Simulation summary

| Crystal | Symmetry | System | Method | Result |
|---|---|---|---|---|
| Hg3Mo8Se16 | R-3m, rhombohedral | (0001)-oriented surface | r²SCAN+rVV10 | E_vac − E_VBM 5.37 eV |
| β-Ge3N4 | P63/m | holes | r²SCAN with spin–orbit coupling | S (900 K, doping 1e+18 cm⁻³) 801 μV/K; S (900 K, doping 1e+19 cm⁻³) 603 μV/K; S (900 K, doping 1e+20 cm⁻³) 404 μV/K; S (900 K, doping 1e+21 cm⁻³) 204 μV/K |